Calculated properties

GGA-PBEsol run on monoclinic AlAs3GaIn4P3 (Cm) finished: volume of the conventional unit cell = 598.2 Å³, number of atoms in the cell = 24
HSE12s run on orthorhombic GeLa2SnZn2 (Amm2) finished: volume of the conventional unit cell = 300.3 Å³, number of formula units Z = 2
PBE0 run on tetragonal Au2CdSe4Si (I-42m) finished: volume of the conventional unit cell = 404.6 Å³, number of atoms in the cell = 16
MACE-MPA-0 (machine-learned potential) run on hexagonal CaO6SiTe (P-6c2) finished: volume of the conventional unit cell = 223.8 Å³, number of formula units Z = 2